Calculated properties

formula, symmetry, case, theory, result
2H-WSSe, #186, "two-dimensional (2D) nanosheet, 1 ML", PBE+D3(BJ), cleavage energy 0.59 J m⁻²
BiTaO4, P21212, -, HSE, magnetization M 0.00 μ_B/atom
alpha-Ti, #194, (0001)-plane biaxial strain: -1.6%, MEAM (force field), minimum optical phonon frequency ω_min at the Γ point (imaginary modes negative) 165.8 cm-1
CuCl, #138, "two-dimensional (2D) nanosheet, thickness of 2 layers", PET-OMat-S+D3(BJ) (machine-learned potential), cleavage energy 0.35 J m⁻²